DFT results

[r2SCAN] Zr4Mn3Fe3Ni2 (Amm2, orthorhombic): largest local moment = 3.29 μ_B, magnetization = 0.82 T, magnitude of the spin polarization at the Fermi level = 19 %, FM stabilisation energy against the most favourable competing order = 43 meV per magnetic atom
[r2SCAN] NiRh6Ga5 (Immm): largest local moment = 1.04 μ_B, magnetization = 0.00 T, magnitude of the spin polarization at the Fermi level = 0.00 %, FM stabilisation energy against the most favourable competing order = -5 meV per magnetic atom
[r2SCAN] Co4(CN2)N3 (P-4m2, tetragonal): largest local moment = 1.89 μ_B, magnetization = 0.00 T, magnitude of the spin polarization at the Fermi level = 0.00 %
[r2SCAN] MnPd8 (P-1, triclinic): largest local moment = 4.20 μ_B, magnetization = 0.59 T, magnitude of the spin polarization at the Fermi level = 57 %, FM stabilisation energy against the most favourable competing order = 24 meV per magnetic atom
[r2SCAN] Fe5Si2B (I4/mcm, tetragonal): largest local moment = 2.34 μ_B, magnetization = 0.00 T, magnitude of the spin polarization at the Fermi level = 0.00 %, FM stabilisation energy against the most favourable competing order = -5 meV per magnetic atom
[r²SCAN+rVV10] Bi2IrO5 (P2/c, monoclinic): largest local moment = 0.39 μ_B, magnetization = 0.00 T, FM stabilisation energy against the most favourable competing order = -3 meV per magnetic atom
[r²SCAN+U] Ni7O8 (Cmmm, orthorhombic): largest local moment = 1.66 μ_B, magnetization = 0.00 T, FM stabilisation energy against the most favourable competing order = -80.6 meV per magnetic atom
[r2SCAN] ThZr2Co9 (R-3m, rhombohedral): largest local moment = 1.55 μ_B, magnetization = 0.72 T, magnitude of the spin polarization at the Fermi level = 41 %, FM stabilisation energy against the most favourable competing order = 30 meV per magnetic atom
[r2SCAN] FeAlGe (I4mm, tetragonal): largest local moment = 1.56 μ_B, magnetization = 0.00 T, magnitude of the spin polarization at the Fermi level = 0.00 %, FM stabilisation energy against the most favourable competing order = -16 meV per magnetic atom
[r2SCAN] FeCo3B4 (Pmn21): largest local moment = 1.78 μ_B, magnetization = 0.00 T, magnitude of the spin polarization at the Fermi level = 0.00 %, FM stabilisation energy against the most favourable competing order = -35 meV per magnetic atom
[r²SCAN+U+rVV10] Rb2Mn3Br8 (R-3m) (remark: the magnetic order is undecided): largest local moment = 4.57 μ_B, magnetization = 0.41 T, FM stabilisation energy against the most favourable competing order = 0.0 meV per magnetic atom
[r2SCAN] TiAl5 (P6_322, hexagonal): largest local moment = 0.86 μ_B, magnetization = 0.17 T, magnitude of the spin polarization at the Fermi level = 44 %, FM stabilisation energy against the most favourable competing order = 19 meV per magnetic atom